DFT results

compound, method, remark, result
ScN(100)/CuAlS2(101) interface, r2SCAN+rVV10, -, work of separation 0.837 J/m²; shortest distance across 1.93 Å; interface dipole -1.11 eV
NiSi(001)/TmIn3(100) interface, r2SCAN+rVV10, -, work of separation 2.38 J/m²; shortest distance across 2.61 Å; contact potential 0.87 eV
"ZrSe3(001)/Si(100) interface, lattice match 3", r2SCAN+rVV10, -, work of separation 0.973 J/m²; shortest distance across 2.34 Å; interface dipole 0.445 eV
CuBr(110)/MgSiAs2(110) interface, r2SCAN+rVV10, -, work of separation 0.61 J/m²; shortest distance across 2.28 Å; interface dipole 0.63 eV
RbSmSe2(10-11)/ZnGeN2(100) interface, r2SCAN+rVV10, -, work of separation 0.743 J/m²; shortest distance across 2.24 Å; interface dipole -1.11 eV
Ir2P(111)/YAg(111) interface, r2SCAN+rVV10, -, work of separation 3.23 J/m²; shortest distance across 2.62 Å; contact potential 2.35 eV
Fm-3m BaSe(100) on F-43m InSb(100), r2SCAN+rVV10, -, work of separation 0.568 J/m²; shortest distance across 2.77 Å; interface dipole -1.39 eV
C2/m Ga4GeO8(001) on P-3m1 SrMg2N2(0001), r2SCAN+rVV10, -, work of separation 1.24 J/m²; shortest distance across 1.93 Å; interface dipole 1.92 eV
Hf2Ge(101)/CaHCl(001) interface, r2SCAN+rVV10, this method failed a lab check: work of separation, work of separation 0.43 J/m²
LaGaO3(110)/NaBiO3(0001) interface, r2SCAN+rVV10, -, work of separation 0.845 J/m²; shortest distance across 2.23 Å; interface dipole 1.38 eV
Zr(10-11)/Sc5Ge3(10-10) interface, r2SCAN+rVV10, -, work of separation 3.03 J/m²; shortest distance across 2.75 Å; contact potential -0.633 eV
YF3(101)/GdTaO4(010) interface, r2SCAN+rVV10, -, work of separation 1.03 J/m²; shortest distance across 2.22 Å; interface dipole 0.339 eV
K3Sb(0001)/MoSe2(0001) interface, r2SCAN+rVV10, -, work of separation 0.405 J/m²; shortest distance across 3.33 Å; interface dipole -2.14 eV
R-3m Bi4Se3(0001) on P4/mmm NbRu(101), r2SCAN+rVV10, -, work of separation 2.33 J/m²; shortest distance across 2.44 Å; contact potential 0.57 eV
Sr(0001)/TiTc(111) interface, r2SCAN+rVV10, -, work of separation 2.37 J/m²; shortest distance across 3.24 Å; contact potential -1.64 eV
KPrO2(10-14)/SrSb2O6(10-12) interface, r2SCAN+rVV10, -, work of separation 1.10 J/m²; shortest distance across 1.98 Å; interface dipole -2.31 eV
BiOI(001)/NdS2(100) interface, r2SCAN+rVV10, -, work of separation 0.456 J/m²; shortest distance across 3.55 Å; interface dipole -0.635 eV
Si2CN4(100)/hexagonal CdSe(11-20) interface, r2SCAN+rVV10, -, work of separation 0.57 J/m²; shortest distance across 2.23 Å; interface dipole 0.30 eV
F-43m BN(110) on Fm-3m GeTe(110), r2SCAN+rVV10, -, work of separation 0.30 J/m²; shortest distance across 3.28 Å; interface dipole -0.02 eV
LaS(100)/BaSrTi2O6(110) [perovskite (100)] interface, r2SCAN+rVV10, this method failed a lab check: work of separation, work of separation 3.01 J/m²
La2O2S(0001)/LaBr3(10-10) interface, r2SCAN+rVV10, -, work of separation 0.185 J/m²; shortest distance across 3.02 Å; interface dipole 0.186 eV
BaO(100)/MoSe2(0001) interface, r2SCAN+rVV10, -, work of separation 0.433 J/m²; shortest distance across 3.53 Å; interface dipole -0.972 eV
WN(10-12)/Zr3Ge(100) interface, r2SCAN+rVV10, -, work of separation 5.43 J/m²; shortest distance across 2.23 Å; contact potential 0.96 eV
NaF(100)/PrOI(001) interface, r2SCAN+rVV10, -, work of separation 0.176 J/m²; shortest distance across 3.32 Å; interface dipole -0.00647 eV
"SnTe(100)/Cs2HgO2(110) interface, lattice match 3", r2SCAN+rVV10, -, work of separation 0.452 J/m²; shortest distance across 2.17 Å; interface dipole 2.45 eV
Bi(0001)–TaN-terminated TaN(10−11) (tungsten carbide type) interface, r2SCAN+rVV10, -, work of separation 1.18 J/m²; work of adhesion (at most twice the metal's surface energy) 0.62 J/m²; contact angle 0 degrees; spacing 2.65 Å
R-3m PtCoO2(01-12) on Pm-3m Ti3InN(100), r2SCAN+rVV10, -, work of separation 3.62 J/m²; shortest distance across 2.10 Å; contact potential 1.49 eV
P6/mmm YB2(10-11) on Pnma LaYO3(100), r2SCAN+rVV10, this method failed a lab check: work of separation, work of separation 1.59 J/m²
AgCu2PS4(010)/Nb2O5(001) interface, r2SCAN+rVV10, -, work of separation 0.50 J/m²; shortest distance across 1.99 Å; interface dipole -0.32 eV
P42/mnm GeO2(100) on P42/mnm MgF2(101), r2SCAN+rVV10, -, work of separation 1.70 J/m²; shortest distance across 2.00 Å; interface dipole 1.43 eV
R-3c LaAlO3(0001) on R-3m MgB9N(0001), r2SCAN+rVV10, -, work of separation 1.70 J/m²; shortest distance across 1.41 Å; interface dipole -0.68 eV
Mo(110)–rock salt-structured NaF(001) interface, r2SCAN+rVV10, this method failed a lab check: a work of adhesion's change between two substrates, work of separation 0.420 J/m²; work of adhesion (at most twice the metal's surface energy) 0.423 J/m²; contact angle 151 degrees